DFT results

1. Co6Rh4Pd9Sn (P4/mmm): r²SCAN (remark: the magnetic order is undecided) magnetic moment 0.0 μB per atom
2. AuLaS (Cmcm, #63): r2SCAN+rVV10 density 8.68 g/cm³, energy above competing phases 98 meV/atom, cohesive energy 5.35 eV/atom, states at Fermi level 0.39 per eV per atom
3. CaFe2O4-type In2SrO4: r²SCAN shear modulus 72 GPa, Young's modulus 185 GPa
4. Sc3Pt2 (P-3m1): r2SCAN+rVV10, from the Fermi surface mean plasma frequency 3.94 eV
5. PdNb2S6 (C2/m, #12): r2SCAN+rVV10 reflectance (450 nm) 35 %, reflectance (550 nm) 36 %, reflectance (633 nm) 35 %, reflectance (650 nm) 34 %
6. VNaF4 (P21/c, #14): r2SCAN+U largest spin moment within a sphere 1.49 μB, best other order less best altermagnet -2.0 meV per magnetic atom
7. scheelite-type CrCaO4, at a temperature of 300 K: r²SCAN cubic forces at classical thermal displacements percent of harmonic 14, four phonon percent of heat carrying phonons scattering 11, tunnelling percent of conductivity 12
8. Ga5AgSe8 (C2, #5): r²SCAN highest phonon frequency 287 cm-1, highest longitudinal phonon frequency at gamma 287 cm-1, mean phonon frequency 153 cm-1, Debye temperature of the mean phonon frequency 294 K, widest phonon gap 7 cm-1, zero point energy 28.5 meV/atom